DFT results

Task: estimate the TASK result for a (1 1 0) slab of magnesium sulfate (MgSO<sub>4</sub>) (I4<sub>1</sub>/amd, #141) (11.6-Å-thick slab).
Answer: surface electron affinity 0.34 eV

Task: estimate the r²SCAN+U result for thallium cadmium plutonium bromide (TlCdPuBr<sub>6</sub>) (P-31c, #163).
Answer: other spins edge below the valence band top 0.48 eV and other spins edge above the conduction band bottom 1.16 eV

Task: estimate the r²SCAN+rVV10 result for Ti5Te6Se2 (C2/m).
Answer: mean Bader basin volume (Ti) 11.1 Å³, mean Bader basin volume (Te) 34.6 Å³ and mean Bader basin volume (Se) 30.1 Å³

Q: What does r²SCAN+SOC give for electrons in the conduction band of tribarium silicate (Ba<sub>3</sub>SiO<sub>5</sub>) (I4/mcm, #140)?
A: The Seebeck coefficient at 600 K (doping 1e+18 per cm³) is -735 μV/K, the Seebeck coefficient at 600 K (doping 1e+19 per cm³) is -537 μV/K, the Seebeck coefficient at 600 K (doping 1e+20 per cm³) is -339 μV/K and the Seebeck coefficient at 600 K (doping 1e+21 per cm³) is -141 μV/K.

Q: What does r²SCAN give for the La-Zn-Sn compound La<sub>4</sub>ZnSn<sub>8</sub> (Pmm2, #25)?
A: The plasma frequency is 3.00 eV, the rms Fermi velocity is 5.40 ×10⁵ m/s, the resistivity times mean free path is 32.1 ×10⁻¹⁶ Ω m², the lowest plasma frequency is 1.36 eV, the highest plasma frequency is 3.85 eV and the resistivity times mean free path along best axis is 20.1 ×10⁻¹⁶ Ω m².

Q: What does r²SCAN+U+rVV10 give for CsMnI2Br (I4cm)?
A: The energy above hull is 59 meV/atom, the density is 4.60 g/cm³ and the formation energy with spin-orbit coupling is -1.315 eV/atom.

Task: estimate the HSE06+SOC result for CdZn3Te4 (P-43m).
Answer: undoped conductivity over relaxation time (900 K) 8.1e-05 ×10¹⁸ per Ω m s

Q: What does r²SCAN give for lithium barium aluminum germanide (Li<sub>2</sub>BaAl<sub>2</sub>Ge<sub>2</sub>) (R-3m, #166)?
A: The resistivity times mean free path along worst axis is 107 ×10⁻¹⁶ Ω m².

Q: What does r²SCAN give for a (0 0 1) slab of praseodymium neodymium tungsten nitride (PrNdW<sub>2</sub>N<sub>6</sub>) (Pc, #7) (remark: may be polar)?
A: The surface energy is 1.75 J/m².

Q: What does r²SCAN give for the (110) surface of Sc4Ni5Zn (P4/mmm) (8.8 Å film)?
A: The work function is 3.72 eV.

Q: What does PBEsol give for Ag4Ti2SeSTe4 (Cm)?
A: The bulk modulus is 34 GPa.

Q: What does r²SCAN give for amorphous La64Al27Zr9 oxide (remark: a learned potential made the glass)?
A: The static dielectric constant is 20.233.

Task: estimate the r²SCAN result for Ca2Rh5B4 (Fmmm).
Answer: resistivity rise at 300 K 0.42 % per K, resistivity at 77 K 4.9 μΩ cm, resistivity of 8nm wire along best of three axes at 300 K 59 μΩ cm, current weighted mean free path at 300 K 6.0 nm, Drude lifetime at 300 K 8.9 fs and electronic thermal conductivity by Wiedemann Franz at 300 K 17 W/(m K)

Task: estimate the r²SCAN+rVV10 result for palladium tin arsenide (PdSnAs) (P2<sub>1</sub>/c, #14).
Answer: formation energy -0.36 eV per atom

Q: What does r²SCAN give for RhCuSiS<sub>4</sub> (Imma, #74) (T = 300 K)?
A: The frequency below which heat is carried in 100 nm grains (50%) is 84 cm-1 and the frequency below which heat is carried in 100 nm grains (90%) is 216 cm-1.

Task: estimate the WC result for Te substituting for I (site 2 of 2) in Cs4AgI3 (Cmmm) (1 in 12) (remark: doubtful: it includes the strain energy of another functional's geometry).
Answer: substitution energy 2.98 eV